## rhombohedral Gd4C2NF in R-3m
DFT (r2SCAN) results
remark: the magnetic order is undecided
magnetic moment: 28.0 μB per formula unit

## tetragonal CoNb2O6 in P42/mnm
TASK results
remark: other calculations of this phase find no net moment
magnetic moment: 3.00 μB per formula unit

## orthorhombic Ru6Cd5P in Immm
AM05 results
remark: another spin order may be lower
magnetic moment: 1.54 μB per formula unit

## cubic Ta3O6N in Pa-3
hybrid DFT (HSE06) results
magnetic moment: 0.00 μB per formula unit

## LiCu3Ti2O6 in C2/m
DFT (r2SCAN) results
magnetic moment: 0.00 μB per formula unit

## Hf2Ni6Al5 in Pm-3
DFT (r2SCAN) results
magnetic moment: 0.00 μB per formula unit

## LaYIn3 in Cmcm
DFT (r2SCAN) results
magnetic moment: 0.4 μB per formula unit

## CuSe in P-3m1
DFT (r2SCAN) results
magnetic moment: 0.00 μB per formula unit

## orthorhombic Co6Zn3Sn2Pb in Immm
TM results
remark: another spin order may be lower
magnetic moment: 2.81 μB per formula unit

## tetragonal KRuF2Cl2 in P4/mmm
vdW-DF-cx results
remark: another spin order may be lower
magnetic moment: 1.04 μB per formula unit

## rhombohedral Y9Zr10N20 in R-3m
DFT (r2SCAN) results
magnetic moment: 0.00 μB per formula unit

## orthorhombic Mn2CoCu3Ni2 in Fmmm
DFT (PBEsol) results
remark: another spin order may be lower
magnetic moment: 8.59 μB per formula unit

## orthorhombic Sc3InSe4 in Pmm2
r²SCAN+rVV10 results
magnetic moment: 0.00 μB per formula unit

## monoclinic Mg3MnTa2N6 in C2/m
DFT (r2SCAN) results
magnetic moment: 0.00 μB per formula unit

## monoclinic BeSnAsP in Cc
DFT (r2SCAN) results
magnetic moment: 0.00 μB per formula unit

## orthorhombic Cs7O2I3 in Cmmm
r²SCAN+rVV10 results
magnetic moment: 0.00 μB per formula unit